With r2SCAN, we obtain for YBiSn2O7 in Imma a r2SCAN starting-point direct band gap of 3.50 eV.